DFT results

- CaLaBiTe [R3m, No. 160]: HSE06 calculated lowest direct bandgap 1.38 eV, calculated E_gap with SO coupling 0.14 eV, calculated lowest direct energy gap with spin–orbit effects 0.97 eV
- orthorhombic perovskite SrMoO3 [Imma, No. 74], +0.75% uniaxial deformation along [001]: PBEsol (remark: doubtful) electronic density of states near the Fermi level (within about 0.2 eV) 0.389 states/eV per atom
- Tl3Sc2PaS6 [C2/m, No. 12]: r²SCAN+rVV10 thallium 6s density of states at the Fermi energy per eV per thallium atom 0.024, thallium 6p density of states at the Fermi energy per eV per thallium atom 0.75, scandium 3d density of states at the Fermi energy per eV per scandium atom 0.31, protactinium 6d density of states at the Fermi energy per eV per protactinium atom 0.13, protactinium 5f density of states at the Fermi energy per eV per protactinium atom 0.59, sulfur 3p density of states at the Fermi energy per eV per sulfur atom 0.055
- V4Pt [C2/m, No. 12]: BEEF-vdW electronic density of states near the Fermi level (within about 0.2 eV) 1.146 states/eV per atom
- (10-14) AgAsSe2 surface [R-3m, No. 166], top layer AgAsSe2, then AgAsSe2, from the bulk band edges: r2SCAN conduction band minimum below the vacuum level 4.28 eV
- Cs4ZnH6 [Cm, No. 8]: r²SCAN+rVV10 shifted to the HSE06 gap n(589 nm) at 4° from c 1.77, refractive index n along [010] at λ = 589 nm 1.78, refractive index nearly perpendicular to (100) at a wavelength of 589 nm 1.81
- NbW6Mo [P4/mmm]: PBEsol + spin-orbit coupling resistivity ρ at 300 K 6.5 μΩ-cm
- In3Ga2Al2As7 [P1, No. 1]: HSE06 calculated largest Eg near the Fermi energy 1.194 eV, calculated gap between the highest occupied and lowest unoccupied levels 1.194 eV
- SrI2 [R-3m, No. 166]: rev-vdW-DF2 single-crystal elastic constant C33 15.15 GPa, single-crystal elastic constant C44 4.93 GPa, νH 0.287
- Na2Pt(OH)6 [P-3, No. 147], temp. 300 K: r²SCAN+rVV10 100 × F_cubic/F_harmonic at classical thermal displacements 19
- KCaPSe4 [P21/m]: r²SCAN+rVV10 distance between the nearest phosphorus and selenium atoms 2.19 Å, distance between the nearest calcium and selenium atoms 2.97 Å, distance between the nearest potassium and selenium atoms 3.35 Å
- ScZr3Rh4 [Pmmm]: r2SCAN principal component of the electric field gradient at the scandium site 0.95 ×10²¹ V/m², η of the EFG at Sc 0.48, magnitude of the Sc quadrupole coupling constant 5.05 MHz, maximum scandium nuclear quadrupole resonance (NQR) frequency 1.06 MHz